* Fe₅Co₆Zn (space group #71): r²SCAN energy above the convex hull 7 meV/atom, cohesive energy 4.62 eV/atom, density of states at the Fermi level 0.15 per eV per atom, unrenormalised electronic heat capacity coefficient 4.2 mJ/(mol K²), ρ 8.49 g/cm^3
* Hf2FeSi (space group Pmmn): PBEsol+DMFT electronic specific heat coefficient 9.940 mJ/(mol K²)
* SnVS₃Se (space group #156): PBEsol+DMFT electronic specific heat coefficient 16.656 mJ/(mol K²)
* Ni2AlSi2 (space group P-3m1): r²SCAN energy above the convex hull 97 meV/atom, cohesive energy 4.87 eV/atom, density of states at the Fermi level 0.24 per eV per atom, unrenormalised electronic heat capacity coefficient 2.80 mJ/(mol K²), ρ 5.32 g/cm^3
* MnP-type IrSi (space group Pnma): r2SCAN, harmonic ω_upper/ω_lower of the lowest phonon gap (r2SCAN, 1 if none) 1.29, r2SCAN-calculated energy of zero-point motion 44.0 meV/atom, r2SCAN phonon entropy S_ph(298 K) 55.4 J/(mol K)
* MoFe₂Ni (space group #123): r²SCAN energy above the convex hull 257 meV/atom, cohesive energy 4.71 eV/atom, density of states at the Fermi level 0.62 per eV per atom, unrenormalised electronic heat capacity coefficient 5.80 mJ/(mol K²), ρ 9.25 g/cm^3
* Y₂CH₂ (space group #164): r²SCAN energy above the convex hull 0.0 meV/atom, cohesive energy 4.78 eV/atom, density of states at the Fermi level 0.06 per eV per atom, unrenormalised electronic heat capacity coefficient 0.65 mJ/(mol K²), ρ 4.56 g/cm^3
* LaFeGe₃ (space group #107): r²SCAN S_vib at 50 K 19.0 J/(mol K), S_vib at 100 K 62.5 J/(mol K), S_vib at 200 K 131.5 J/(mol K), S_vib at 298 K 177.5 J/(mol K), S_vib at 600 K 262.5 J/(mol K), S_vib at 1000 K 325.5 J/(mol K)
* Ti6IrAs2 (space group P-62m): r²SCAN energy above the convex hull 49 meV/atom, cohesive energy 5.39 eV/atom, density of states at the Fermi level 0.67 per eV per atom, unrenormalised electronic heat capacity coefficient 14.13 mJ/(mol K²), ρ 7.17 g/cm^3, formation energy E_f calculated with spin–orbit coupling (SOC) -0.839 eV/atom
* GdAuTe₂ (space group #113): r2SCAN, harmonic, at constant volume lattice specific heat at 298 K in the harmonic approximation (r2SCAN) 98.0 J/(mol K)
* Mn₅Ni (space group #189): PBEsol+DMFT electronic specific heat coefficient 29.778 mJ/(mol K²)
* Ba3CoC4 (space group P-1): PBEsol+DMFT electronic specific heat coefficient 19.200 mJ/(mol K²)
* Co₂FeS₄ (space group #91): r²SCAN energy above the convex hull 55 meV/atom, cohesive energy 4.20 eV/atom, density of states at the Fermi level 0.20 per eV per atom, unrenormalised electronic heat capacity coefficient 3.36 mJ/(mol K²), ρ 4.47 g/cm^3
* hexagonal PtSn: r²SCAN S_vib at 50 K 12.6 J/(mol K), S_vib at 100 K 34.4 J/(mol K), S_vib at 200 K 64.6 J/(mol K), S_vib at 298 K 83.8 J/(mol K), S_vib at 600 K 118.0 J/(mol K), S_vib at 1000 K 143.4 J/(mol K)
* BaEuAu2As2 (space group P-3m1): r2SCAN+rVV10 energy above the convex hull 0.0 meV/atom, cohesive energy 4.13 eV/atom, density of states at the Fermi level 0.09 per eV per atom, unrenormalised electronic heat capacity coefficient 1.32 mJ/(mol K²), ρ 9.22 g/cm^3, formation energy E_f calculated with spin–orbit coupling (SOC) -1.076 eV/atom
* Fe2Pt3Al (space group Cmmm): r²SCAN energy above the convex hull 15 meV/atom, cohesive energy 5.58 eV/atom, density of states at the Fermi level 0.41 per eV per atom, unrenormalised electronic heat capacity coefficient 5.82 mJ/(mol K²), ρ 14.26 g/cm^3, formation energy E_f calculated with spin–orbit coupling (SOC) -0.561 eV/atom
* CaRhPtGe₂ (space group #119): r²SCAN energy above the convex hull 36 meV/atom, cohesive energy 5.01 eV/atom, density of states at the Fermi level 0.51 per eV per atom, unrenormalised electronic heat capacity coefficient 5.95 mJ/(mol K²), ρ 8.86 g/cm^3, formation energy E_f calculated with spin–orbit coupling (SOC) -0.811 eV/atom
* Ru₂Co₃Ga (space group #65), in the Fe₂Co₃Ga lattice: PBEsol+DMFT electronic specific heat coefficient 36.234 mJ/(mol K²)
* Mo₂Co₅Rh (space group #38), +1% (010) biaxial strain: PBEsol+DMFT electronic specific heat coefficient 35.472 mJ/(mol K²)
* ErVO4 (space group I41/amd): r²SCAN S_vib at 50 K 7.8 J/(mol K), S_vib at 100 K 30.6 J/(mol K), S_vib at 200 K 79.8 J/(mol K), S_vib at 298 K 120.0 J/(mol K), S_vib at 600 K 207.6 J/(mol K), S_vib at 1000 K 279.0 J/(mol K)
* antiperovskite Sc₃PbB: r²SCAN energy above the convex hull 0.0 meV/atom, cohesive energy 4.85 eV/atom, density of states at the Fermi level 0.22 per eV per atom, unrenormalised electronic heat capacity coefficient 2.60 mJ/(mol K²), ρ 5.75 g/cm^3, formation energy E_f calculated with spin–orbit coupling (SOC) -0.630 eV/atom
* NiRhAs (space group Pnma): r²SCAN energy above the convex hull 32 meV/atom, cohesive energy 4.72 eV/atom, density of states at the Fermi level 0.26 per eV per atom, unrenormalised electronic heat capacity coefficient 1.86 mJ/(mol K²), ρ 10.03 g/cm^3; vs expt.: NiRhAs (zaccariniite, Cu2Sb type, P4/nmm): density 10.19 g/cm³ (calculated from X-ray cell)
* BaSrCa2Te4 (space group P2/m): r2SCAN+rVV10 C_V,m at 50 K 100.8 J/(mol K), C_V,m at 100 K 162.4 J/(mol K), C_V,m at 200 K 188.8 J/(mol K), C_V,m at 298 K 194.4 J/(mol K), C_V,m at 600 K 198.4 J/(mol K), C_V,m at 1000 K 199.2 J/(mol K)
* KRh₂As₂ (space group #139): r²SCAN energy above the convex hull 0.0 meV/atom, cohesive energy 4.20 eV/atom, density of states at the Fermi level 0.29 per eV per atom, unrenormalised electronic heat capacity coefficient 3.45 mJ/(mol K²), ρ 6.11 g/cm^3
* Rh₄NiAu (space group #123): PBEsol+DMFT electronic specific heat coefficient 31.374 mJ/(mol K²)
* Nb3Al2C (space group P4132): r²SCAN S_vib at 50 K 4.8 J/(mol K), S_vib at 100 K 28.2 J/(mol K), S_vib at 200 K 85.2 J/(mol K), S_vib at 298 K 132.0 J/(mol K), S_vib at 600 K 226.2 J/(mol K), S_vib at 1000 K 300.6 J/(mol K)
* Ti₄SbAsN₂ (space group #187): r²SCAN energy above the convex hull 114 meV/atom, cohesive energy 5.50 eV/atom, density of states at the Fermi level 0.51 per eV per atom, unrenormalised electronic heat capacity coefficient 9.68 mJ/(mol K²), ρ 6.32 g/cm^3, formation energy E_f calculated with spin–orbit coupling (SOC) -1.282 eV/atom
* MnPF (space group P-1): r²SCAN C_V,m at 50 K 13.2 J/(mol K), C_V,m at 100 K 35.1 J/(mol K), C_V,m at 200 K 58.5 J/(mol K), C_V,m at 298 K 66.6 J/(mol K), C_V,m at 600 K 72.6 J/(mol K), C_V,m at 1000 K 74.1 J/(mol K)
* ZrVSi (space group P4/nmm): r²SCAN S_vib at 50 K 2.7 J/(mol K), S_vib at 100 K 15.3 J/(mol K), S_vib at 200 K 45.9 J/(mol K), S_vib at 298 K 70.5 J/(mol K), S_vib at 600 K 119.1 J/(mol K), S_vib at 1000 K 156.6 J/(mol K)
* La6In2CO (space group Fm-3m): r²SCAN energy above the convex hull 0.0 meV/atom, cohesive energy 4.96 eV/atom, density of states at the Fermi level 0.45 per eV per atom, unrenormalised electronic heat capacity coefficient 10.7 mJ/(mol K²), ρ 6.56 g/cm^3
* L12 Pd₃Sn (space group #221), -1.5% (111) biaxial strain: PBEsol+DMFT electronic specific heat coefficient 1.484 mJ/(mol K²)
* Ta₂Fe₃Ga (space group #194): r²SCAN energy above the convex hull 0.0 meV/atom, cohesive energy 5.67 eV/atom, density of states at the Fermi level 0.69 per eV per atom, unrenormalised electronic heat capacity coefficient 9.78 mJ/(mol K²), ρ 12.14 g/cm^3, formation energy E_f calculated with spin–orbit coupling (SOC) -0.216 eV/atom